* molybdenum carbide (MoC) [Cmcm, #63], at p = 8 GPa: PBEsol+DMFT electronic heat capacity coefficient γ 2.480 mJ/(mol K²); vs observed: MoC (phase not stated) at ambient pressure: Sommerfeld coefficient 4.4 mJ/(mol K²) (nearly stoichiometric, composition closest to 1:1)
* sodium cerium chromium sulfide (Na$_2$Ce$_2$CrS$_6$) [C2/m, #12]: r2SCAN energy above hull 90 meV/atom, cohesive energy 4.55 eV/atom, states at Fermi level 0.92 per eV per atom, unenhanced Sommerfeld coefficient 23.8 mJ/(mol K²), density 3.57 g/cm³
* Sr2Al3Ge [Pmm2]: r2SCAN energy above hull 29 meV/atom, cohesive energy 3.47 eV/atom, states at Fermi level 0.30 per eV per atom, unenhanced Sommerfeld coefficient 4.32 mJ/(mol K²), density 3.38 g/cm³
* NaSr2OsO6 [P-1]: r2SCAN energy above hull 9 meV/atom, cohesive energy 5.15 eV/atom, states at Fermi level 0.37 per eV per atom, unenhanced Sommerfeld coefficient 8.8 mJ/(mol K²), density 6.06 g/cm³, formation energy with spin-orbit coupling -2.174 eV/atom
* Am$_5$CmN$_6$ [C2/m, #12]: r2SCAN energy above hull 0.0 meV/atom, cohesive energy 5.01 eV/atom, states at Fermi level 0.83 per eV per atom, unenhanced Sommerfeld coefficient 2.36 ×10⁻⁴ k_B/K per atom, density 13.65 g/cm³, net moment 37 μB per formula unit
* VSF3 [P21/c]: r2SCAN+U isochoric heat capacity (50 K) 22.0 J/(mol K), isochoric heat capacity (100 K) 54.0 J/(mol K), isochoric heat capacity (200 K) 88.5 J/(mol K), isochoric heat capacity (298 K) 104.0 J/(mol K), isochoric heat capacity (600 K) 118.5 J/(mol K), isochoric heat capacity (1000 K) 122.5 J/(mol K)
* WC-type MoN [P$\bar{6}$m2, #187]: r2SCAN mean linear thermal expansion coefficient at 300 K 7.261 10⁻⁶/K, mean Grüneisen parameter at 300 K 2.383, heat capacity at constant pressure at 300 K 41.56 J/(mol K), entropy at 298.15 K 39.24 J/(mol K)
* LaNi2B2 [C2/c]: r2SCAN energy above hull 21 meV/atom, cohesive energy 5.60 eV/atom, states at Fermi level 0.47 per eV per atom, unenhanced Sommerfeld coefficient 5.60 mJ/(mol K²), density 7.03 g/cm³
* 2H delafossite CuAlO$_2$: r2SCAN, quasi-harmonic to first order, at constant pressure, with the electrons' part, if any heat capacity at constant pressure at 300 K by r2SCAN 71.2 J/(mol K)
* zirconium cobalt silicide (ZrCoSi$_2$) [R$\bar{3}$m, #166]: PBEsol+DMFT electronic heat capacity coefficient γ 6.208 mJ/(mol K²)
* YMg$_2$Pd$_2$ intermetallic [I4/mmm, #139]: r2SCAN energy above hull 73 meV/atom, cohesive energy 3.78 eV/atom, states at Fermi level 0.45 per eV per atom, unenhanced Sommerfeld coefficient 5.30 mJ/(mol K²), density 5.79 g/cm³
* magnesium yttrium arsenide (Mg$_2$YAs$_2$) [P$\bar{3}$m1, #164]: PBEsol lowest optical phonon at the zone centre (negative if imaginary) 126.9 cm⁻¹, mean linear thermal expansion coefficient at 300 K 12.84 10⁻⁶/K, mean Grüneisen parameter at 300 K 1.493, heat capacity at constant pressure at 300 K 119.30 J/(mol K), entropy at 298.15 K 162.75 J/(mol K)